At the PBEsol level, wurtzite ZnS [P63mc] (at 5 GPa) shows a lowest zone-center optical phonon frequency (negative if imaginary) of 63.20 cm-1, an average linear CTE at 300 K of 3.713 ppm/K, a basal-plane linear expansion coefficient α⊥ at 300 K of 3.943 ppm/K, a CTE ∥ c at 300 K of 3.254 ppm/K, a thermodynamic Grüneisen parameter γth at 300 K of 0.551 and a heat capacity at constant pressure (300 K) of 44.32 J/(mol K). In experiments on ZnS (phase not stated) at ambient pressure, the Grüneisen parameter is 0.76 (298 K) and the heat capacity is 45.2 J/(mol K) (298 K). In experiments on ZnS (wurtzite 2H, P63mc) at ambient pressure, the linear thermal expansion coefficient is 6.2 10⁻⁶/K (298 K, average coefficient). According to PBEsol, harmonic, orthorhombic CuLa2KTeS3 [Cmcm, No. 63] (element: Cu) has a ratio of upper to lower edge frequency of the lowest phonon band gap (PBEsol, 1 if no gap) of 1.08, an E_ZPE from PBEsol phonons of 26.6 meV atom⁻¹, a vibrational contribution to the entropy at T = 298 K from DFT-PBEsol of 312.8 J/(mol K), a mean vibration frequency ⟨ω⟩ of copper atoms with the PBEsol functional of 102 cm-1, a mean force constant of Cu (PBEsol) of 49 N/m and a PBEsol rms displacement of Cu along one axis at 0 K of 0.0569 Å.